First-principles data

| formula | symmetry | theory | remark | cell volume V [Å³] | number of atoms in the cell |
|---|---|---|---|---|---|
| Ru2Co5Ni | I4/mmm, #139 | BEEF-vdW | doubtful | 191.1 | 16 |